r2SCAN predicts that Ba2 Ca1 Ga2 O6 (I4/mmm) has an effective mass of electrons of 0.39 m_0.
r2SCAN predicts that Ac1 Cs1 S1 Se1 (P2/m) (remark: doubtful) has an effective mass of electrons of 0.53 m_0.
r2SCAN predicts that B2 O6 Pu1 Rb2 (R-3m) has an effective mass of electrons of 6.60 m_0.
r²SCAN+U+rVV10 predicts that Br6 Mn1 Tc1 (P-31m) has an effective mass of electrons of 5.80 m_0.
r2SCAN gives Bi1 Mg2 Na3 O6 (C2/m) an effective mass of electrons of 0.50 m_0.
LDA gives K1 Li2 Sb1 (R-3m) an effective mass of electrons of 0.19 m_0.
r²SCAN+rVV10 predicts that Be1 Cd1 Te2 (Pna21) has an effective mass of electrons of 0.40 m_0.
r2SCAN predicts that B1 Cs3 O12 Se3 (P21/c) has an effective mass of electrons of 1.10 m_0.
r²SCAN+rVV10 gives Al1 As1 S4 (I-4) an effective mass of electrons of 0.70 m_0.
r²SCAN+rVV10 predicts that KTcCl3 (C2/c) has an effective mass of electrons of 18.00 m_0.
HSE06 with spin-orbit coupling where it matters, over all directions gives Ba1 O7 Sn2 Sr2 (P42/mnm) (carriers: electrons) an effective mass of electrons of 0.38 m_0.
PBEsol gives Bi2 I1 In1 S4 (C2/m) ((001) plane strained biaxially by +3%, remaining dimensions unchanged) an effective mass of electrons of 0.37 m_0.
r²SCAN+D3(BJ) predicts that Ba2 Bi1 O8 Sb3 (Cm) has an effective mass of electrons of 2.14 m_0.
r²SCAN+rVV10 gives Br6 In1 Sr1 Tm1 (P-31c) an effective mass of electrons of 1.20 m_0.
r2SCAN gives ordered KAl0.5In0.5Sb (P2/m) (2/2 superlattice) an effective mass of electrons of 0.21 m_0.
HSE06 predicts that ordered Sn0.375Si0.625 (P-43m) has an effective mass of electrons of 0.18 m_0.
r2SCAN predicts that Cu1 Na2 S4 Ta1 (I-42m) has an effective mass of electrons of 0.77 m_0.
r²SCAN+D3(BJ) gives C6H8N8O8 (C2/m) (at 1.5 GPa) an effective mass of electrons of 1.44 m_0.
r²SCAN+rVV10 predicts that F6 Ge1 Zr1 (P2/c) has an effective mass of electrons of 6.70 m_0.
r²SCAN+rVV10 gives Br4 Ca1 Li1 Na1 (Imma) an effective mass of electrons of 0.77 m_0.
LDA predicts that Ge2 O5 Sr1 (P-1) has an effective mass of electrons of 0.33 m_0.
WC gives CdZn4S2Te3 (Cm) an effective mass of electrons of 0.09 m_0.
PBEsol gives Pb1 Se6 Zn5 (P3m1) an effective mass of electrons of 0.74 m_0.
optB88-vdW predicts that Cs1 Fe1 H6 Mg1 Rb1 (P3m1) (remark: doubtful) has an effective mass of electrons of 1.92 m_0.
r²SCAN+rVV10 gives HgSbI (C2/m) an effective mass of electrons of 0.40 m_0.
mBJ gives Mg3 N2 (P-3m1) (under biaxial strain of -3% in the (11-20) plane) an effective mass of electrons of 0.27 m_0.
r²SCAN+rVV10 gives I3 K3 O2 Rb4 (Immm) an effective mass of electrons of 0.36 m_0.
r²SCAN+rVV10 predicts that C18H21O6P (P1) has an effective mass of electrons of 20.00 m_0.
TASK gives ordered Ba0.75Sr0.25C2 (C2) an effective mass of electrons of 0.57 m_0.
r2SCAN gives K2SnCl4·H2O (Pnma) an effective mass of electrons of 1.30 m_0.
AK13 gives Cu2 O3 (Fdd2) an effective mass of electrons of 1.22 m_0.
r²SCAN+rVV10 gives C22H12Cl2 (P21/c) an effective mass of electrons of 2.40 m_0.